First-principles data

crystal	space group	method	remark	result
RbGaSbH	P3m1, #156	DFT-PBEsol	-	lowest zone-center optical phonon frequency (negative if imaginary) 72.79 cm^-1
BiMg<sub>2</sub>GaO<sub>6</sub>	R3, #146	DFT (r2SCAN)	signs depend on the cell's orientation	electronic term of the EO tensor element r<sub>13</sub> -0.23 pm/V; electronic term of the EO tensor element r<sub>11</sub> -1.07 pm/V; electronic term of the EO tensor element r<sub>22</sub> 1.23 pm/V; electronic term of the EO tensor element r<sub>33</sub> -2.51 pm/V; electronic term of the EO tensor element r<sub>51</sub> -0.23 pm/V; electronic term of the EO tensor element r<sub>41</sub> 0.00 pm/V